* HfInS2 (space group R-3m): r²SCAN conventional cell volume (hexagonal axes, Z = 3) 294.0 Å³
* Ca3OTe2 (space group C2/c): r2SCAN+rVV10 unit cell volume 1289 Å³, number of formula units Z 8
* Mg3HgO4 (space group Cmmm): PET-OMAD-S (machine-learned potential) unit cell volume 172.0 Å³, number of atoms in the cell 16
* LiAg2Ge (space group Fm-3m): PET-OMat-S (machine-learned potential) volume of the conventional unit cell (Z = 4) 266.7 Å³
* Gd2S3-type Y2O3: r²SCAN unit cell volume 256.2 Å³, number of atoms in the cell 20
* Cr2GeC (space group P63/mmc): r²SCAN unit cell volume 188.6 Å³, number of atoms in the cell 16
* CsAlI4 (space group P63mc): r2SCAN+rVV10 conventional cell volume 597.4 Å³, number of formula units Z 2
* TiCo6Ge3Si3 (space group P3m1): MACE-MPA-0 (machine-learned potential) conventional cell volume 162.6 Å³, number of atoms in the cell 13, volume per atom 12.51 Å³
* Tl3Nd2SmSe6 (space group C2/m): r2SCAN+rVV10 volume of the unit cell 722.4 Å³, number of formula units Z 2
* KCdF2Br (space group P4/mmm): PBEsol unit cell volume (5 atoms) 107.4 Å³, volume per atom 21.48 Å³
* WNbO4 (space group P-421m): CHGNet 0.3.0 (machine-learned potential) (remark: doubtful: it relaxed to a cell whose proportions differ from the given one's by over 8%) cell volume V 150.9 Å³, number of atoms in the cell 12
* ZnInSiN3 (space group Cc): HSE06 cell volume V (24 atoms) 283.8 Å³
* KAgBr2 (space group P-3m1): PBEsol unit cell volume 112.4 Å³, number of formula units Z 1, volume per atom 28.10 Å³
* Sr2CaAl (space group P4mm): OFR2 unit-cell volume 154.9 Å³, number of formula units Z 1, volume per atom 38.74 Å³
* ScMgB (space group P-3m1): r²SCAN unit cell volume (Z = 2) 100.1 Å³
* Nb2Fe3Si (space group P63/mmc): r²SCAN volume of the conventional unit cell 160.6 Å³, number of atoms in the cell 12